Calculations on orthorhombic Cu3Ge with DFT-r2SCAN yield a volume of the conventional unit cell of 99.02 Å³ and a number of atoms in the cell of 8. With r2SCAN+rVV10, we obtain for Na2LaBiO4 (C2) a volume of the conventional unit cell (Z = 2) of 243.0 Å³. With MACE-MPA-0 (machine-learned potential), we obtain for Ti2SnCN2 (P3m1, No. 156) a volume of the conventional unit cell of 66.06 Å³, a number of atoms in the cell of 6 and a volume per atom of 11.01 Å³. With r2SCAN+U, we obtain for Ba4La4Cu4O9(BO3)3 (Pmm2, No. 25) a volume of the conventional unit cell of 475.2 Å³ and a number of formula units Z of 1. Calculations on NiPtInSb (P3m1, No. 156) with DFT-r2SCAN yield a volume of the conventional unit cell (Z = 1) of 74.76 Å³ and a volume per atom of 18.69 Å³. With DFT-PBEsol, we obtain for Ba2RuRhSi2 (P-4m2, No. 115) a volume of the conventional unit cell of 155.9 Å³, a number of formula units Z of 1 and a volume per atom of 25.99 Å³. Calculations on K16CoMo7O32 (Pm, No. 6) with r2SCAN+U yield a volume of the conventional unit cell (56 atoms) of 1010 Å³. Calculations on InSb with MACE-MPA-0 (machine-learned potential) yield a volume of the conventional unit cell of 289.0 Å³ and a number of atoms in the cell of 8. With DFT-PBEsol, we obtain for Os2PO5 (I41/amd, No. 141) a volume of the conventional unit cell of 371.3 Å³ and a number of formula units Z of 4. With DFT-HSE06, we obtain for K2PbSb2 (Ibam, No. 72) a volume of the conventional unit cell (Z = 4) of 846.2 Å³. With DFT-r2SCAN, we obtain for Pd3In (Pm-3m) a volume of the conventional unit cell (4 atoms) of 64.24 Å³. With DFT-PBEsol, we obtain for tetragonal Cs2AgF4 a volume of the conventional unit cell of 284.4 Å³ and a number of formula units Z of 2. Calculations on AgFeS2 (I-4) with HISS yield a volume of the conventional unit cell (Z = 4) of 342.2 Å³ and a volume per atom of 21.39 Å³. With PBE+U, we obtain for Mg24LuEu4 (I-43m, No. 217) a volume of the conventional unit cell (58 atoms) of 1516 Å³. Calculations on MgWN2 (P63/mmc) with DFT-r2SCAN yield a volume of the conventional unit cell (8 atoms) of 77.44 Å³ and a volume per atom of 9.680 Å³. With DFT-r2SCAN, we obtain for Cu2MgSiSeS3 (Pmn21, No. 31) a volume of the conventional unit cell (Z = 2) of 310.1 Å³ and a volume per atom of 19.38 Å³. With DFT-PBEsol, we obtain for Fe4CoRh (F-43m, No. 216) a volume of the conventional unit cell of 272.2 Å³ and a number of atoms in the cell of 24. With DFT-PBE, we obtain for ordered Hf0.5Ti0.5O2 (R-3m, No. 166) a volume of the conventional unit cell (hexagonal axes, 18 atoms) of 183.0 Å³. Calculations on LaPt4Zn (Cmmm, No. 65) with DFT-r2SCAN yield a volume of the conventional unit cell (12 atoms) of 219.5 Å³. Calculations on TiOF (P41212) with DFT-r2SCAN yield a volume of the conventional unit cell (12 atoms) of 137.6 Å³ and a volume per atom of 11.47 Å³. Calculations on Rb3LiMnO4 (C2/c, No. 15) with PBE+U yield a volume of the conventional unit cell (Z = 4) of 678.6 Å³ and a volume per atom of 18.85 Å³. With PET-MAD-S 1.6+D3(BJ) (machine-learned potential), we obtain for AuScCl4 (C2/m, No. 12) a volume of the conventional unit cell of 299.0 Å³ and a number of formula units Z of 2. Calculations on Ga4PAs3 (Pmm2) with GFN1-xTB (tight binding) yield a volume of the conventional unit cell of 189.0 Å³ and a number of formula units Z of 1. Calculations on ordered K1.5Na1.5Cu3As2 (Cm, No. 8) with PET-OMat-S (machine-learned potential) yield a volume of the conventional unit cell (32 atoms) of 730.6 Å³. With DFT-r2SCAN, we obtain for ThTc2Si2 (I4/mmm) a volume of the conventional unit cell (Z = 2) of 177.9 Å³. With PET-OMAD-S (machine-learned potential), we obtain for Pd4Ag3AuZn2 (Amm2) a volume of the conventional unit cell of 300.8 Å³ and a number of atoms in the cell of 20. With PET-OMat-S (machine-learned potential), we obtain for U3Fe2PtGa3 (P-6) a volume of the conventional unit cell (Z = 1) of 156.9 Å³ and a volume per atom of 17.43 Å³. Calculations on Mg2MnNi2Cu (Cmcm, No. 63) with DFT-r2SCAN yield a volume of the conventional unit cell of 334.6 Å³ and a number of formula units Z of 4. Calculations on Mo4GaSe8 (F-43m, No. 216) with DFT-PBEsol yield a volume of the conventional unit cell of 1038 Å³ and a number of atoms in the cell of 52. With DFT-r2SCAN, we obtain for BiInO3 (P63/mmc, No. 194) a volume of the conventional unit cell (Z = 2) of 152.8 Å³ and a volume per atom of 15.28 Å³. With r2SCAN+U, we obtain for PbV3O6(PO4) (P21/c) a volume of the conventional unit cell of 792.0 Å³, a number of atoms in the cell of 60 and a volume per atom of 13.20 Å³. Calculations on C15H21BrO (P21) with r2SCAN+rVV10 yield a volume of the conventional unit cell (Z = 2) of 630.8 Å³.